Simulation summary

With r2SCAN+rVV10, we obtain for the (10-12) surface of BaAuAs [P63/mmc] an electron work function of 3.12 eV.
With r2SCAN+rVV10, we obtain for chalcopyrite CdSnAs2 [I-42d] a total magnetic moment per atom of 0.00 Bohr magnetons per atom.